Simulation summary

Q: What does PBEsol give for MnCoPd2Ge8 (I4mm) (remark: not the ground state)?
A: The conventional cell volume (24 atoms) is 375.2 Å³ and the volume per atom is 15.63 Å³.

Task: estimate the r2SCAN+U result for SnVSbO6 (P-31c).
Answer: unit cell volume (18 atoms) 201.8 Å³ and volume per atom 11.21 Å³

Q: What does MACE-MPA-0 (machine-learned potential) give for SrCa3MgZn3 (Fmmm)?
A: The unit cell volume is 1779 Å³ and the number of formula units Z is 8.

Task: estimate the PBE result for ZrSnO4 (I41/amd).
Answer: unit cell volume 324.3 Å³ and number of atoms in the cell 24

Task: estimate the r²SCAN result for AuAsSe (P21/m).
Answer: unit-cell volume 125.1 Å³ and number of formula units Z 2

Task: estimate the PBE result for Zr3TiN2 (Amm2).
Answer: cell volume 182.9 Å³, number of formula units Z 2 and volume per atom 15.24 Å³

Task: estimate the PBE result for NbWO4 (I-4m2).
Answer: unit-cell volume 138.0 Å³ and number of formula units Z 2

Q: What does r²SCAN give for ScAuGe (F-43m)?
A: The unit cell volume (Z = 4) is 241.9 Å³ and the volume per atom is 20.16 Å³.

Q: What does r²SCAN give for RhGe2 (Cmcm)?
A: The unit cell volume (Z = 4) is 197.0 Å³.

Task: estimate the r²SCAN result for Rb2BeSiS4 (C2/c).
Answer: cell volume V (Z = 8) 1545 Å³

Task: estimate the PBEsol result for Cs2PtIClBr2 (Pm).
Answer: cell volume V (7 atoms) 284.6 Å³ and volume per atom 40.65 Å³

Q: What does HSE06 give for Y4CNS2 (P2/m)?
A: The unit cell volume is 145.1 Å³, the number of atoms in the cell is 8 and the volume per atom is 18.14 Å³.